crystal & space group & method & remark & result \\
\hline
CsBiCl6 & R-3m, rhombohedral & r2SCAN+rVV10 & - & unit cell volume (hexagonal axes, Z = 3) 743.0 Å³ \\
CuVN2 & Pna21, orthorhombic & DFT-r2SCAN & - & cell volume (16 atoms) 173.8 Å³ \\
Sc5GeSeS4 & C2/m, monoclinic & PET-OMAD-S (machine-learned potential) & - & unit-cell volume 430.6 Å³; number of atoms in the cell 22 \\
LiIrZn2 & Fm-3m, cubic & DFT-r2SCAN & - & cell volume 213.6 Å³; number of formula units Z 4 \\
4H-silicon carbide & - & DFT-PBEsol & - & unit cell volume (8 atoms) 82.53 Å³ \\
MgGaAs & C2, monoclinic & MACE-MPA-0 (machine-learned potential) & doubtful & volume of the conventional unit cell 280.1 Å³; number of formula units Z 4 \\
Bi2InO4I & P4/mmm & DFT-r2SCAN & - & cell volume V 143.8 Å³; number of atoms in the cell 8; volume per atom 17.98 Å³ \\
Sr3ZnNiO6 & R-3c, rhombohedral & r2SCAN+U & - & volume of the unit cell (hexagonal axes) 846.1 Å³; number of atoms in the cell 66; volume per atom 12.82 Å³ \\
K2AuP & Cmcm, orthorhombic & DFT-HSE06 & - & unit-cell volume 459.2 Å³; number of atoms in the cell 16 \\
NaCl-type calcium telluride & - & r2SCAN+D4 & - & unit cell volume 256.6 Å³; number of formula units Z 4 \\
GdCo4B & P6/mmm, hexagonal & DFT-r2SCAN & - & volume of the unit cell 149.2 Å³; number of formula units Z 2 \\
Mg2Mn3Ni8Sn3 & Pm-3m & DFT-r2SCAN & - & unit cell volume 216.8 Å³; number of formula units Z 1; volume per atom 13.55 Å³ \\
YCu6Sb & P4/mmm, tetragonal & HISS & - & unit-cell volume 125.6 Å³; number of formula units Z 1 \\
Ir2AuZn3 & Cmmm, orthorhombic & DFT-r2SCAN & - & cell volume 168.9 Å³; number of formula units Z 2 \\
MgZnTe2 & Cm, monoclinic & MACE-MPA-0 (machine-learned potential) & - & unit cell volume (16 atoms) 516.8 Å³; volume per atom 32.30 Å³ \\
GdY3S3 & Pm-3m, cubic & DFT-r2SCAN & - & cell volume 166.5 Å³; number of formula units Z 1 \\